First-principles data

We ran DFT-PBEsol on FrMnBr3 (P63/mmc) (remark: not the ground state) and found that its unit cell volume is 322.7 Å³ and its number of formula units Z is 2. When SrYSi4 (I-4m2) is calculated with DFT-r2SCAN, the unit cell volume is 253.8 Å³ and the number of formula units Z is 2. We ran PBEsol+D3 on CsAgPbF6 (P312) and found that its unit cell volume is 195.5 Å³, its number of formula units Z is 1 and its volume per atom is 21.72 Å³. We ran DFT-PBEsol on W6PtRh (P4/mmm) and found that its unit cell volume (Z = 1) is 122.3 Å³. When Cu2Au3Sb (Cmmm) is calculated with DFT (LDA), the unit cell volume (12 atoms) is 193.9 Å³ and the volume per atom is 16.16 Å³. When InSiS (R-3m) is calculated with optB86b-vdW, the unit cell volume (hexagonal axes) is 442.3 Å³, the number of formula units Z is 6 and the volume per atom is 24.57 Å³. When Rb3MgRh3Sn3O14 (P1) is calculated with DFT-r2SCAN, the unit cell volume is 394.3 Å³, the number of atoms in the cell is 24 and the volume per atom is 16.43 Å³. When FeBrO2 (P2/c) is calculated with r²SCAN+U, the unit cell volume is 106.1 Å³, the number of formula units Z is 2 and the volume per atom is 13.26 Å³. When PdS (P63mc) is calculated with MACE-MPA-0 (machine-learned potential) (remark: doubtful: it relaxed to a cell whose proportions differ from the given one's by over 8%), the unit cell volume is 82.88 Å³ and the number of atoms in the cell is 4. When Mg4HgS5 (I4/m) is calculated with r²SCAN+rVV10, the unit cell volume (20 atoms) is 365.6 Å³. When Ba4Sn3O10 (I4/mmm) is calculated with MACE-MPA-0 (machine-learned potential), the unit cell volume (Z = 2) is 531.1 Å³. When chalcopyrite CuAlSe2 is calculated with r²SCAN-L, the unit cell volume is 348.0 Å³, the number of atoms in the cell is 16 and the volume per atom is 21.75 Å³.